First-principles data

HSE06 predicts that an Al atom occupying a Si lattice site in Ba2Si3O8 (space group P2_1) (2a position with (x, y, z) = (0.47, 0.53, 0.81)) has a spectral width of the emission at room temperature (e⁻ capture, initial q = 0) of 0.80 eV.
r2SCAN with HSE06 band edges gives Sb on Ti's site in ScTiSbO6 (space group P-31c) (remark: further charges may be stable) a FWHM at room temperature of the luminescence from hole capture by a centre of charge 0 of 0.63 eV.
r2SCAN with HSE06 band edges gives a N atom occupying an O lattice site in La3GaO6 (space group Cmc2_1) (4a position with (x, y, z) = (0, 0.45, 0.7)) a spectral width of the emission at room temperature (e⁻ capture, initial q = 0) of 0.59 eV.
r2SCAN with HSE06 band edges predicts that a F atom occupying an O lattice site in Sr2NdTaO6 (space group P2_1/c) (on the 4e position, fractional coordinates 0.18, 0.04, 0.27) (remark: further charges may be stable) has a FWHM at room temperature of the luminescence from hole capture by a centre of charge 0 of 0.69 eV.